Computed values

Compound; Symmetry; Functional; λep including spin-orbit effects
tetragonal TaPdPt2; I4/mmm, No. 139; linear response in PBEsol, with spin-orbit coupling; 0.18